Computed values

| formula | space group | theory | other spins edge below the valence band top [eV] | other spins edge above the conduction band bottom [eV] |
|---|---|---|---|---|
| K3NiO2 | P42/mnm | r2SCAN | 0.50 | 0.55 |
| BaMnMoO6 | P312, #149 | r2SCAN+U | 0.17 | 0.47 |
| Cs2PuCl5 | Pnma, #62 | r2SCAN+U | 1.80 | 1.62 |
| Li2EuYF8 | I-4, #82 | r2SCAN | 1.43 | 3.75 |
| RbIn2NpBr6 | R3 | r2SCAN+U | 0.27 | 0.58 |
| CoS2O6F2 | P-3, #147 | r2SCAN+U+rVV10 | 0.33 | 1.80 |
| YMnFeO5 | Pbam, #55 | r2SCAN+U | 0.81 | 0.54 |
| CsCe2Br6 | P-31m | r2SCAN+U | 4.67 | 0.71 |
| EuAlF5 | Immm | r2SCAN | 6.57 | 0.31 |
| Ba(O2)2 | P21/c, #14 | r2SCAN | 0.50 | 3.93 |
| Lu2V2O7 | P1, #1 | r2SCAN+U | 2.58 | 0.69 |
| K2MnCr2Se6 | C2/m, #12 | r2SCAN+rVV10 | 0.14 | 0.73 |